## Rb6H5I (space group C2/m)
r²SCAN+rVV10 results
energy above hull: 44 meV/atom
cohesive energy: 1.98 eV/atom
density: 2.89 g/cm³
formation energy with spin-orbit coupling: -0.471 eV/atom

## Sr5V2N6 (space group C2/c)
r²SCAN results
energy above hull: 66 meV/atom
cohesive energy: 4.80 eV/atom
density: 4.59 g/cm³

## KCdGeP2 (space group P-1)
r²SCAN+rVV10 results
energy above hull: 0.0 meV/atom
cohesive energy: 3.03 eV/atom
density: 3.90 g/cm³

## RbSb2F7 (space group P2_1/c)
r²SCAN+rVV10 results
energy above hull: 0.0 meV/atom
cohesive energy: 3.95 eV/atom
density: 4.51 g/cm³
formation energy with spin-orbit coupling: -2.677 eV/atom
experiment: density = 4.328 g/cm³ (monoclinic)